{"compound": "Ca₃Cu₂Zn₉", "space_group": "Immm", "method": "r2SCAN", "imaginary dielectric function ε2 (interband only) at 0.5 eV": 107, "imaginary dielectric function ε2 (interband only) at 0.75 eV": 65, "imaginary dielectric function ε2 (interband only) at 1 eV": 44, "imaginary dielectric function ε2 (interband only) at 1.25 eV": 33, "imaginary dielectric function ε2 (interband only) at 1.5 eV": 24, "imaginary dielectric function ε2 (interband only) at 2 eV": 14}
{"compound": "La₆SbP₃S₂", "space_group": "C2/m", "method": "r2SCAN+rVV10", "imaginary dielectric function ε2 (interband only) at 0.5 eV": 4.1, "imaginary dielectric function ε2 (interband only) at 0.75 eV": 1.7, "imaginary dielectric function ε2 (interband only) at 1 eV": 1.2, "imaginary dielectric function ε2 (interband only) at 1.25 eV": 1.4, "imaginary dielectric function ε2 (interband only) at 1.5 eV": 2.1, "imaginary dielectric function ε2 (interband only) at 2 eV": 4.1}
{"compound": "Sc2RuZn3", "space_group": "P63/mmc", "method": "r2SCAN", "imaginary dielectric function ε2 (interband only) at 3 eV": 14, "imaginary dielectric function ε2 (interband only) at 5 eV": 7.1}
{"compound": "Ca₂IrIn₈", "space_group": "P4/mmm", "method": "r2SCAN", "imaginary dielectric function ε2 (interband only) at 3 eV": 7.5, "imaginary dielectric function ε2 (interband only) at 5 eV": 5.5}
{"compound": "Sr4NiFe3O12", "space_group": "Im-3m", "method": "r2SCAN+U", "imaginary dielectric function ε2 (interband only) at 3 eV": 8.2, "imaginary dielectric function ε2 (interband only) at 5 eV": 0.98}
{"compound": "LaPd₂Al₃", "space_group": "P6/mmm", "method": "r2SCAN", "imaginary dielectric function ε2 (interband only) at 3 eV": 11, "imaginary dielectric function ε2 (interband only) at 5 eV": 7.8}
{"compound": "LaCuGa₁₁", "space_group": "C2/m", "method": "r2SCAN", "imaginary dielectric function ε2 (interband only) at 3 eV": 14, "imaginary dielectric function ε2 (interband only) at 5 eV": 3.7}
{"compound": "AgMg₅Se₆", "space_group": "C2/m", "method": "r2SCAN", "imaginary dielectric function ε2 (interband only) at 0.5 eV": 13, "imaginary dielectric function ε2 (interband only) at 0.75 eV": 4.9, "imaginary dielectric function ε2 (interband only) at 1 eV": 5.4, "imaginary dielectric function ε2 (interband only) at 1.25 eV": 5.1, "imaginary dielectric function ε2 (interband only) at 1.5 eV": 2.3, "imaginary dielectric function ε2 (interband only) at 2 eV": 0.80}